Computed values

| Compound | Space group | System | Theory | Remark | Result |
|---|---|---|---|---|---|
| F6 Fe1 Tl3 | #14 | - | r2SCAN+U | - | nearest neighbours (Fe–F) 1.95 Å; nearest neighbours (Tl–F) 2.69 Å |
| stannite Cu2CdSnS4 | I-42m | holes | r2SCAN + SOC | The undoped crystal's own electrons and holes change the coefficient by 10 μV/K or more up to 10¹⁸ per cm³ at 300 K, up to 10¹⁹ at 600 K and up to 10²⁰ at 900 K, and the second set's often at heavier doping and lower temperature too. Those values, of which some even have their sign reversed, hang on the gap, and on giving electrons and holes the same relaxation time. r2SCAN usually makes a gap too narrow. HSE06 gives these bands a gap of 1.07 eV | Seebeck coefficient at 900 K (doping 1e+18 per cm³) -97 μV/K; Seebeck coefficient at 900 K (doping 1e+19 per cm³) 12 μV/K; Seebeck coefficient at 900 K (doping 1e+20 per cm³) 328 μV/K; Seebeck coefficient at 900 K (doping 1e+21 per cm³) 177 μV/K |
| Ba1 Pa1 Rb2 Se4 | #10 | - | r2SCAN+rVV10 | - | electrons per atom (filled shells, Rb 4p) 6.0; band centre from the valence band top (filled shells, Rb 4p) -11.80 eV; electrons per atom (filled shells, Ba 5p) 6.0; band centre from the valence band top (filled shells, Ba 5p) -13.21 eV; electrons per atom (filled shells, Pa 6d) 2.4; electrons per atom (filled shells, Pa 5f) 1.8 |
| HfZrO4(101) (P-1) [baddeleyite (-101)] grown on Se(10-10) (P3121) | - | - | r2SCAN+rVV10 | - | work of separation 0.50 J/m²; shortest distance across 2.17 Å; interface dipole 0.16 eV |